| Crystal | Space group | Theory | Result |
|---|---|---|---|
| intermetallic Rh<sub>21</sub>PdPt<sub>2</sub> | Immm | DFT-r2SCAN | unit cell volume (Z = 2) 666.8 Å³; volume per atom 13.89 Å³ |
| aluminum nitride (AlN) | - | r2SCAN+D4 | unit-cell volume (Z = 2) 41.32 Å³ |
| Zr<sub>2</sub>VSi<sub>2</sub>Ge | Cmmm | DFT-r2SCAN | cell volume 199.3 Å³; number of formula units Z 2; volume per atom 16.61 Å³ |
| TiWGeSi<sub>3</sub> | C2 | DFT-PBEsol | cell volume 167.3 Å³; number of formula units Z 2 |
| tin bismuth sulfide (SnBi<sub>4</sub>S<sub>7</sub>) | Cm | DFT-HSE06 | unit cell volume (24 atoms) 636.8 Å³ |
| lithium lanthanum tin oxide (LiLaSn<sub>2</sub>O<sub>6</sub>) | Pmm2 | MACE-MPA-0 (machine-learned potential) | cell volume 136.2 Å³; number of atoms in the cell 10 |
| zircon-type NdVO<sub>4</sub> | - | HSE06+D3 | conventional cell volume 339.6 Å³; number of formula units Z 4; volume per atom 14.15 Å³ |
| magnesium cadmium zinc sulfide (MgCd<sub>3</sub>Zn<sub>2</sub>S<sub>6</sub>) | Cm | DFT-HSE06 | unit cell volume 555.2 Å³; number of formula units Z 2 |
| intermetallic NbVPd<sub>2</sub> | P4/mmm | rMS-RPBEl | unit cell volume 59.83 Å³; number of atoms in the cell 4 |
| chromium iron germanide (CrFeGe<sub>2</sub>) | P2<sub>1</sub> | DFT-r2SCAN | volume of the conventional unit cell 107.7 Å³; number of formula units Z 2 |
| intermetallic Ti<sub>3</sub>VRu<sub>4</sub> | Pmmm | DFT-r2SCAN | cell volume V 113.3 Å³; number of atoms in the cell 8 |
| NpBr<sub>4</sub>Cl<sub>2</sub> | P-1 | r2SCAN+rVV10 | unit cell volume (Z = 1) 222.9 Å³ |